Calculated properties

Formula	Space group	Method	Remark	Result
PuSe	R-3m	r²SCAN	-	per-atom electron population of the occupied Pu(6d) states 2.1; per-atom electron population of the occupied Pu(5f) states 5.5; band center ε_5f − EF of occupied Pu states -1.07 eV; per-atom electron population of the occupied Se(4p) states 4.2; band center ε_4p − EF of occupied Se states -4.37 eV
ZnHg2Sn2S5	I-4m2	r²SCAN	without LO-TO splitting	top zone-centre optical mode 282 cm^-1